Q: What does r²SCAN give for Ca3Pd2Sn7 (Cmmm)?
A: The palladium 4d occupation number per atom is 9.4, the barycentre of the filled part of the Pd 4d band referenced to the Fermi energy is -3.63 eV, the tin 5s occupation number per atom is 1.6, the barycentre of the filled part of the Sn 5s band referenced to the Fermi energy is -7.28 eV, the tin 5p occupation number per atom is 2.9 and the barycentre of the filled part of the Sn 5p band referenced to the Fermi energy is -2.84 eV.

Task: estimate the r²SCAN result for Sc2OsGa (P4/mmm).
Answer: gallium 4p occupation number per atom 2.5 and barycentre of the filled part of the Ga 4p band referenced to the Fermi energy -2.34 eV

Q: What does r²SCAN give for Mg2Ru2SnGe (P4mm)?
A: The germanium 4s occupation number per atom is 1.5, the barycentre of the filled part of the Ge 4s band referenced to the Fermi energy is -8.66 eV, the germanium 4p occupation number per atom is 3.1 and the barycentre of the filled part of the Ge 4p band referenced to the Fermi energy is -3.02 eV.

Q: What does r2SCAN+rVV10 give for Cu2ZnNiTe4 (I-42m)?
A: The copper 3d occupation number per atom is 9.7, the barycentre of the filled part of the Cu 3d band referenced to the Fermi energy is -2.67 eV, the zinc 3d occupation number per atom is 10, the barycentre of the filled part of the Zn 3d band referenced to the Fermi energy is -7.08 eV, the nickel 3d occupation number per atom is 8.8 and the barycentre of the filled part of the Ni 3d band referenced to the Fermi energy is -2.03 eV.

Q: What does r²SCAN give for MoAlSi (P3212)?
A: The molybdenum 4d occupation number per atom is 5.6, the barycentre of the filled part of the Mo 4d band referenced to the Fermi energy is -2.44 eV, the aluminum 3p occupation number per atom is 2.0, the barycentre of the filled part of the Al 3p band referenced to the Fermi energy is -4.23 eV, the silicon 3p occupation number per atom is 2.7 and the barycentre of the filled part of the Si 3p band referenced to the Fermi energy is -3.91 eV.

Task: estimate the r²SCAN result for LaPt6Ga4 (P-6m2).
Answer: lanthanum 5d occupation number per atom 2.1, barycentre of the filled part of the La 5d band referenced to the Fermi energy -3.12 eV, lanthanum 4f occupation number per atom 0.2, barycentre of the filled part of the La 4f band referenced to the Fermi energy -2.33 eV, platinum 5d occupation number per atom 9.0 and barycentre of the filled part of the Pt 5d band referenced to the Fermi energy -3.57 eV

Task: estimate the r²SCAN result for NaTl3Be2F8 (P-3m1).
Answer: thallium 6s occupation number per atom 1.8, centroid of the occupied Tl 6s PDOS (E_VBM = 0) -1.84 eV, thallium 6p occupation number per atom 0.4, centroid of the occupied Tl 6p PDOS (E_VBM = 0) -3.16 eV, fluorine 2p occupation number per atom 5.6 and centroid of the occupied F 2p PDOS (E_VBM = 0) -2.90 eV

Task: estimate the r²SCAN result for RbK2GdNb2O8 (P-3m1).
Answer: rubidium 4p occupation number per atom 6.0, centroid of the occupied Rb 4p PDOS (E_VBM = 0) -8.52 eV, potassium 3p occupation number per atom 6.0, centroid of the occupied K 3p PDOS (E_VBM = 0) -11.59 eV, gadolinium 5d occupation number per atom 1.2 and centroid of the occupied Gd 5d PDOS (E_VBM = 0) -2.28 eV

Q: What does r²SCAN give for ZnGaAl2 (P4/mmm)?
A: The zinc 3d occupation number per atom is 9.9, the barycentre of the filled part of the Zn 3d band referenced to the Fermi energy is -8.07 eV, the gallium 4s occupation number per atom is 1.2, the barycentre of the filled part of the Ga 4s band referenced to the Fermi energy is -5.62 eV, the gallium 4p occupation number per atom is 2.0 and the barycentre of the filled part of the Ga 4p band referenced to the Fermi energy is -4.68 eV.

Task: estimate the r²SCAN result for Pd2Pt4In2B (I4/mmm).
Answer: indium 5p occupation number per atom 2.0, barycentre of the filled part of the In 5p band referenced to the Fermi energy -4.65 eV, boron 2p occupation number per atom 2.4 and barycentre of the filled part of the B 2p band referenced to the Fermi energy -6.13 eV

Q: What does r²SCAN give for AgAuIn4 (P4/mmm)?
A: The silver 4d occupation number per atom is 9.7, the barycentre of the filled part of the Ag 4d band referenced to the Fermi energy is -5.61 eV, the gold 5d occupation number per atom is 9.5, the barycentre of the filled part of the Au 5d band referenced to the Fermi energy is -5.32 eV, the indium 5s occupation number per atom is 1.2 and the barycentre of the filled part of the In 5s band referenced to the Fermi energy is -5.46 eV.

Q: What does r²SCAN give for Ni2HfSi (P63/mmc)?
A: The nickel 3d occupation number per atom is 8.8, the barycentre of the filled part of the Ni 3d band referenced to the Fermi energy is -2.70 eV, the hafnium 5d occupation number per atom is 3.1, the barycentre of the filled part of the Hf 5d band referenced to the Fermi energy is -3.10 eV, the silicon 3p occupation number per atom is 3.2 and the barycentre of the filled part of the Si 3p band referenced to the Fermi energy is -4.20 eV.